First-principles data

We ran r2SCAN+U on Sr2EuB2O6 [C2/m] and found that its mean spins with what they induce (Eu) is 7 μB.
When Gd2Zn(SO4)2(TeO3)2 [P-1] is calculated with r2SCAN meta-GGA, the mean spins with what they induce (Gd) is 7 μB.